Calculated properties

Compound & Space group & Functional & Bulk modulus B [GPa] \\
\hline
Y3Au & Pnma & DFT-r2SCAN & 52 \\